perovskite YTiO3; r2SCAN+U, Reuss's bound at 300 K; bulk modulus at room temperature (Reuss average, r2SCAN+U) 175.2 GPa; vs experiment: bulk modulus = 163 GPa (GdFeO3-type perovskite, isothermal, from high-pressure compression)